Cr2BeSiB2 in Amm2 by r2SCAN => formation energy -0.35 eV/atom
LiLa3Y3Al3Se14 in P1 by r2SCAN+rVV10 => calculated band gap 1.93 eV
ordered Mg0.5Zn1.5Ag in C2/m by r2SCAN => states at the Fermi level per eV per atom of its element (Ag 4d) 0.027, states at the Fermi level per eV per atom of its element (Zn 3d) 0.004
VCr2MgB4 in Pmmm by PBEsol => density of states within about 0.2 eV of the Fermi level 0.426 states/eV per atom, shear modulus (Hill average) 172.3 GPa, Young's modulus (Hill average) 401.0 GPa, Poisson's ratio (Hill average) 0.164, longitudinal speed of sound in a polycrystal 9.239 km/s, transverse speed of sound in a polycrystal 5.858 km/s
KPbCoCl5 in C2/c by r2SCAN+U+rVV10 => volume 30.0 Å³/atom
glassy TaCoW (atomic ratio Ta:Co:W = 76:13:11) by r2SCAN (remark: a learned potential made the glass) => harmonic heat capacity (500 K) 0.149 J/(g K), harmonic heat capacity (600 K) 0.150 J/(g K)
MgHgSi2As4(101) surface in I-4, outermost layer a half layer of Hg, subsurface As by r2SCAN => mean surface energy 0.79 J/m², mean tensile surface stress averaged over directions 0.3 N/m
ZrGeO4(103) with an Au(111) overlayer, coincidence cell 3 by r2SCAN+rVV10 with HSE06 band edges (remark: this method failed a lab check: a barrier's change between two metals on one substrate) => electron barrier 3.10 eV, hole barrier 2.72 eV